DFT results

| compound | symmetry | method | electric field gradient Vzz at Rb [×10²¹ V/m²] | Rb-site field-gradient asymmetry parameter | absolute value of the nuclear quadrupole coupling constant of rubidium [MHz] | highest zero-field quadrupole resonance frequency of the Rb nuclei [MHz] | electric field gradient Vzz at In [×10²¹ V/m²] | In-site field-gradient asymmetry parameter |
|---|---|---|---|---|---|---|---|---|
| triclinic RbHg2InF8 | P-1, #2 | r2SCAN meta-GGA | -5.29 | 0.57 | 17.1 | 8.98 | 12.3 | 0.55 |